Computed values

monoclinic Fe2Co2Li3O8 (C2/m) by r²SCAN+U => unit cell volume (30 atoms) 272.7 Å³, volume per atom 9.090 Å³
monoclinic NpAgBr4 (P2/m) by r²SCAN+rVV10 => unit cell volume (Z = 1) 186.8 Å³
tetragonal AuRb2H5 (I4mm) by WC => volume of the conventional unit cell 308.2 Å³, number of formula units Z 2
triclinic SrBaSI2 (P1) by r²SCAN+D3(BJ) => unit-cell volume (15 atoms) 598.6 Å³, volume per atom 39.91 Å³
SrAcON (P4/mmm) by DFT (r2SCAN) => cell volume V 77.60 Å³, number of formula units Z 1, volume per atom 19.40 Å³
orthorhombic Bi2GeO5 (Cmc21) by SG4 => unit-cell volume (32 atoms) 460.9 Å³
monoclinic K4Si2As3P (Cm) by MACE-MPA-0+D3(BJ) (machine-learned potential) => volume of the unit cell (20 atoms) 559.2 Å³
monoclinic Cs3YbS3O12 (Cc) by DFT (r2SCAN) => unit-cell volume (Z = 4) 1440 Å³
cubic Be2C (Fm-3m) by DFT (r2SCAN) => volume of the conventional unit cell (Z = 4) 80.64 Å³
Cs2Ag2CrTe4 (C2/m) by r²SCAN+rVV10 => unit cell volume (Z = 2) 573.8 Å³
monoclinic NbS2Cl2 (C2/c) by r²SCAN+rVV10 => unit cell volume (40 atoms) 887.2 Å³
HfSn3O8 (R-3m) by DFT-PBEsol => conventional cell volume (hexagonal axes, 36 atoms) 392.5 Å³
trigonal Ag2BaS2 (P-3m1) by MACE-MPA-0 (machine-learned potential) => volume of the unit cell 123.9 Å³, number of atoms in the cell 5
tetragonal Ti2As (I4/mmm) by PET-OMat-S (machine-learned potential) => unit-cell volume 192.8 Å³, number of atoms in the cell 12
NiTi2NbN4 (Cm) by DFT (r2SCAN) => unit cell volume 342.4 Å³, number of atoms in the cell 32
cubic Ca2OsLiO6 (Fm-3m) by DFT-PBE => volume of the conventional unit cell (Z = 4) 459.8 Å³
tetragonal Al2ZrSi (I4/mmm) by TM => unit cell volume (Z = 2) 131.1 Å³
monoclinic HfY2SiO7 (Cm) by SevenNet-0 (machine-learned potential) => volume of the unit cell (22 atoms) 327.4 Å³
AsSeCl (P3m1) by r²SCAN+D4 => volume of the unit cell 72.26 Å³, number of atoms in the cell 3
monoclinic Bi4RuMn (P2/m) by MACE-MPA-0 (machine-learned potential) => unit cell volume (Z = 1) 152.9 Å³
tetragonal Sn3Nb4Sc4Ge (I4mm) by PET-OMat-S (machine-learned potential) => unit cell volume 508.5 Å³, number of formula units Z 2
cubic MgTe (F-43m) by PET-OMAD-S (machine-learned potential) => volume of the conventional unit cell 266.8 Å³, number of atoms in the cell 8
monoclinic Pt3AlLa4Ge4 (C2) by BEEF-vdW => volume of the unit cell 569.8 Å³, number of atoms in the cell 24, volume per atom 23.74 Å³
rhombohedral Zn4CdS2Te3 (R3m) by hybrid DFT (HSE06) => volume of the unit cell (hexagonal axes) 792.4 Å³, number of formula units Z 3